Simulation summary

[r2SCAN meta-GGA] Cu2FeSiSe4 [#121] (remark: without LO-TO splitting): highest phonon wavenumber at q = 0 (without LO–TO splitting) = 396 1/cm